DFT results

RbKO2 (space group P-62m)
functional: r2SCAN
unit cell volume: 231.4 Å³
number of formula units Z: 3

BaPtSi2 (space group Pmmn)
functional: revTPSS
unit cell volume (8 atoms): 176.7 Å³